First-principles data

Calculations on HgCd₃Te₄ (I4̄2m, No. 121) with PET-OMAD-S (machine-learned potential) yield a conventional cell volume of 549.6 Å³ and a number of atoms in the cell of 16.